Computed values

crystal	space group	functional	remark	result
tetragonal Ca2CdSnS4	I4/mmm, #139	vdW-DF-cx	-	volume of the conventional unit cell (16 atoms) 356.5 Å³
tetragonal Sr11Ca4	P42/mnm, #136	DFT (r2SCAN)	-	unit-cell volume (Z = 2) 1612 Å³
YbAlPO	Pmc21	DFT (r2SCAN)	-	unit cell volume (8 atoms) 149.0 Å³
orthorhombic K2AgAuS2	Pmmn, #59	DFT-PBEsol	-	cell volume V 291.7 Å³; number of atoms in the cell 12
orthorhombic RuMoSi4	Cmme, #67	MACE-MPA-0 (machine-learned potential)	-	volume of the conventional unit cell (24 atoms) 314.8 Å³
2H-AlCuO2	-	DFT-PBE	-	conventional cell volume 82.10 Å³; number of atoms in the cell 8; volume per atom 10.26 Å³
hexagonal Hf4C2AsTe	P-6m2, #187	SevenNet-l3i5 (machine-learned potential)	-	unit-cell volume (8 atoms) 134.7 Å³; volume per atom 16.84 Å³
Hf2MnO3	P-62c	HSE03	-	unit cell volume 146.2 Å³; number of atoms in the cell 12
hexagonal KMgSb	P63mc, #186	MACE-MPA-0 (machine-learned potential)	-	cell volume 245.2 Å³; number of atoms in the cell 6
rhombohedral Cu2SnS2Cl2	R-3m, #166	DFT (r2SCAN)	-	conventional cell volume (hexagonal axes) 446.9 Å³; number of atoms in the cell 21
Pb2Si3O8	I-43m	DFT (r2SCAN)	-	unit cell volume 742.0 Å³; number of atoms in the cell 52; volume per atom 14.27 Å³
rhombohedral PbZnSe2	R-3m, #166	DFT-PBEsol	-	unit cell volume (hexagonal axes) 274.7 Å³; number of atoms in the cell 12
trigonal Si3C	P3m1, #156	DFT-PBEsol	-	cell volume 57.90 Å³; number of atoms in the cell 4
W7Ag	C2/m	GFN1-xTB (tight binding)	-	unit cell volume (16 atoms) 276.3 Å³
orthorhombic ordered ScNi4Al0.5In0.5	Immm, #71	HSE12s	-	conventional cell volume (24 atoms) 327.2 Å³
monoclinic CuNb2Se6	C2/m, #12	r2SCAN+D3(BJ)	-	unit-cell volume 394.6 Å³; number of formula units Z 2
HfGeO4	P-4m2	PET-OMat-S+D3(BJ) (machine-learned potential)	-	volume of the unit cell (6 atoms) 63.86 Å³
rhombohedral LiNbSe3	R3c, #161	MACE-MPA-0 (machine-learned potential)	-	volume of the unit cell (hexagonal axes) 687.4 Å³; number of formula units Z 6
Li4GeV2SiO10	P-4m2	r2SCAN+U	-	cell volume V 185.0 Å³; number of formula units Z 1
trigonal Lu3Cu6ScIn2O12	P-31m, #162	r2SCAN+U	-	volume of the conventional unit cell (24 atoms) 334.8 Å³
Ta4WMo2As2	I4/mmm	r2SCAN+rVV10	-	unit-cell volume (18 atoms) 302.0 Å³; volume per atom 16.78 Å³
orthorhombic PtSi	Pnma, #62	DFT (LDA)	-	cell volume 117.4 Å³; number of formula units Z 4
trigonal Ca2Ni5Ga	P-3m1, #164	r2SCAN+rVV10	-	cell volume (8 atoms) 135.3 Å³
MnFe4Al3	P4/mmm	hybrid DFT (HSE06)	doubtful: it relaxed to a cell whose proportions differ from the given one's by over 8%	cell volume 110.5 Å³; number of formula units Z 1